Simulation summary

Task: estimate the DFT-PBE result for ScInAlN3 in P21, no. 4.
Answer: volume of the unit cell 161.9 Å³, number of formula units Z 2 and volume per atom 13.49 Å³

Task: estimate the DFT-r2SCAN result for Sr4Ti3Nb2O15 in R-3m.
Answer: unit cell volume (hexagonal axes, 72 atoms) 909.4 Å³

Task: estimate the PET-MAD-S 1.6 (machine-learned potential) result for PbBrCl in Cmmm.
Answer: unit-cell volume (12 atoms) 433.3 Å³ and volume per atom 36.10 Å³

Task: estimate the DFT (LDA) result for ZnN2H4Te in P21, no. 4.
Answer: conventional cell volume 193.9 Å³ and number of formula units Z 2

Task: estimate the PET-MAD-S 1.6 (machine-learned potential) result for SrScF5 in Immm.
Answer: conventional cell volume 243.4 Å³ and number of atoms in the cell 14

Task: estimate the DFT-PBEsol result for Cu2SnSiP4 in I-4, no. 82.
Answer: unit cell volume (16 atoms) 304.4 Å³

Task: estimate the DFT-r2SCAN result for InNb2O6 in C2/m, no. 12.
Answer: cell volume V 243.5 Å³ and number of atoms in the cell 18

Task: estimate the DFT-r2SCAN result for SnSb2Se2Te2 in I-4m2, no. 119.
Answer: volume of the unit cell 422.5 Å³, number of atoms in the cell 14 and volume per atom 30.18 Å³

Task: estimate the PET-OMat-S+D3(BJ) (machine-learned potential) result for Rb2Zn2OSe2 in C2/m, no. 12.
Answer: unit cell volume 332.3 Å³, number of atoms in the cell 14 and volume per atom 23.74 Å³

Task: estimate the DFT-PBE result for scandium orthotantalate in Cmc21, no. 36.
Answer: unit cell volume 314.3 Å³ and number of formula units Z 4

Q: What does DFT-PBEsol give for V2Al3 in C2/m, no. 12?
A: The volume of the unit cell (Z = 2) is 142.4 Å³ and the volume per atom is 14.24 Å³.

Q: What does r2SCAN+rVV10 give for trigonal Se in P3121?
A: The cell volume (3 atoms) is 80.49 Å³.

Task: estimate the rev-vdW-DF2 result for Ir3Ge7-type trimolybdenum heptaantimonide.
Answer: conventional cell volume 892.8 Å³ and number of atoms in the cell 40

Task: estimate the DFT-PBEsol result for Hf2PdZn in Fm-3m, no. 225.
Answer: unit cell volume 281.4 Å³ and number of formula units Z 4

Task: estimate the r2SCAN+U result for Co7O2(AsO6)(AsO4) in Imma.
Answer: unit cell volume 899.6 Å³ and number of atoms in the cell 84

Task: estimate the DFT-HSE06 result for SnSi2Ge2 in Cm, no. 8.
Answer: cell volume (20 atoms) 475.8 Å³

Q: What does r2SCAN+D4 give for GaAlAs2 in Pmm2, no. 25?
A: The cell volume V is 270.8 Å³ and the number of formula units Z is 3.

Q: What does SevenNet-l3i5 (machine-learned potential) give for HfIrCoIn in F-43m, no. 216?
A: The conventional cell volume is 263.0 Å³ and the number of atoms in the cell is 16.

Task: estimate the r2SCAN+rVV10 result for GeTe in Cmc21.
Answer: volume of the unit cell (8 atoms) 227.2 Å³

Q: What does DFT-r2SCAN give for LaSiH in Cmcm?
A: The unit-cell volume is 218.6 Å³ and the number of atoms in the cell is 12.

Q: What does DFT-r2SCAN give for Ba8In8O19 in Cm, no. 8?
A: The unit cell volume is 1217 Å³ and the number of formula units Z is 2.

Task: estimate the DFT-r2SCAN result for LaCu2As2 in P4/nmm, no. 129.
Answer: volume of the conventional unit cell 184.6 Å³ and number of atoms in the cell 10

Q: What does DFT-PBEsol give for TaMo5 in C2/m, no. 12?
A: The cell volume (Z = 2) is 187.9 Å³.

Task: estimate the DFT-PBEsol result for ScNi2Si3 in I4/mmm.
Answer: volume of the conventional unit cell (24 atoms) 332.9 Å³ and volume per atom 13.87 Å³